chalcopyrite LiGaSe₂, keeping the LiAlSe₂ lattice | GGA-PBEsol | harmonic average of the effective mass of holes over crystal directions: 0.427 m_0
wurtzite AlAs | BLYP | harmonic average of the effective mass of holes over crystal directions: 0.259 m_0
Bi4SSe3Te2 (R3m) | vdW-DF-cx | harmonic average of the effective mass of holes over crystal directions: 0.485 m_0
Sr₃MgSe₂S₂ (P4mm, tetragonal), 2/2 superlattice | GLLB-SC | harmonic average of the effective mass of holes over crystal directions: 0.614 m_0
Sn₃Si₃N₈ (C2, monoclinic), [001] axis strained uniaxially by +1.5% | HSE (remark: doubtful) | harmonic average of the effective mass of holes over crystal directions: 1.500 m_0
CIN (R3m, rhombohedral), at a pressure of 1 GPa | r2SCAN+D3(BJ) | harmonic average of the effective mass of holes over crystal directions: 2.451 m_0
Li₂PbSnS₂Se₂ (P2, monoclinic), ordered, space group P2, 44% unlike pairs | HLE16 | harmonic average of the effective mass of holes over crystal directions: 0.976 m_0
Cd₄In₂AsPN₈ (Pm, monoclinic) | r²SCAN | harmonic average of the effective mass of holes over crystal directions: 1.149 m_0
InGaMo₂O₈ (P-3m1, trigonal) | DFT-LDA (remark: doubtful) | harmonic average of the effective mass of holes over crystal directions: 1.975 m_0
CsNaHgTe₂ (I-4m2, tetragonal) | r²SCAN | harmonic average of the effective mass of holes over crystal directions: 0.297 m_0
Mg₂SCl₂ (R-3m, rhombohedral) | r2SCAN+D4 | harmonic average of the effective mass of holes over crystal directions: 0.698 m_0
CBr₃F (Pnma, orthorhombic), at a pressure of 6 GPa | rVV10 (remark: doubtful) | harmonic average of the effective mass of holes over crystal directions: 1.419 m_0